Calculated properties

## trigonal GePbCSn in P3m1
r2SCAN results
conventional cell volume (Z = 2): 179.1 Å³

## rhombohedral CdIrF6 in R-3
r2SCAN results
conventional cell volume (hexagonal axes, 24 atoms): 335.0 Å³

## D019 Ti3Sn in P63/mmc
SCAN results
conventional cell volume: 141.4 Å³
number of formula units Z: 2

## La3Pt5Si in Imma
r2SCAN results
conventional cell volume: 753.1 Å³
number of atoms in the cell: 36

## triclinic TaNbTe5Se3 in P1
PBEsol results
conventional cell volume (10 atoms): 261.9 Å³
volume per atom: 26.19 Å³

## trigonal Ba2Mg4Bi3Sb in P3m1
r2SCAN results
conventional cell volume (10 atoms): 338.5 Å³

## rhombohedral WVC2 in R3m
r2SCAN results
conventional cell volume (hexagonal axes): 144.7 Å³
number of atoms in the cell: 12

## triclinic BiAl3O6 in P-1
r²SCAN+rVV10 results
conventional cell volume: 246.8 Å³
number of formula units Z: 2

## hexagonal Sr2Co6Al3Ga in P-6m2
r2SCAN results
conventional cell volume (12 atoms): 196.3 Å³

## rhombohedral Co4Ga3Sn in R-3m
PBEsol results
conventional cell volume (hexagonal axes, Z = 3): 296.5 Å³

## monoclinic MnCl2 in C2/m
PBE results
conventional cell volume: 681.9 Å³
number of atoms in the cell: 30

## monoclinic Co2GeSi in P21
PBE results
conventional cell volume: 93.14 Å³
number of formula units Z: 2

## hexagonal CaHg2 in P6/mmm
r²SCAN+D3(BJ)-ATM+SOC results
conventional cell volume (3 atoms): 72.92 Å³

## hexagonal CoCu in P63/mmc
PBEsol results
conventional cell volume: 43.80 Å³
number of atoms in the cell: 4
volume per atom: 10.95 Å³

## yellow-phase CsSnI3 in Pnma
rVV10 results
conventional cell volume (20 atoms): 882.4 Å³

## BaBiSbO6 in P312
r2SCAN results
conventional cell volume: 149.9 Å³
number of atoms in the cell: 9
volume per atom: 16.65 Å³